DFT results

At the r2SCAN+SOC level, ordered AgTe0.5S0.5 (Cmc21, #36) (remark: The undoped crystal's own electrons and holes change the coefficient by 10 μV/K or more up to 10²⁰ per cm³ at 300 K, up to 10²⁰ at 600 K and up to 10²¹ at 900 K, and the second set's often at heavier doping and lower temperature too. Those values, of which some even have their sign reversed, hang on the overlap, and on giving electrons and holes the same relaxation time. r2SCAN can close a real gap. HSE06 gives these bands no gap) shows a undoped conductivity over relaxation time (c, 300 K) of 34 ×10¹⁸ per Ω m s, a undoped conductivity over relaxation time (c, 600 K) of 35 ×10¹⁸ per Ω m s and a undoped conductivity over relaxation time (c, 900 K) of 36 ×10¹⁸ per Ω m s.
According to r2SCAN+SOC, Bi2LuO4I (P4/mmm, #123) has a undoped conductivity over relaxation time (900 K) of 0.0018 ×10¹⁸ per Ω m s.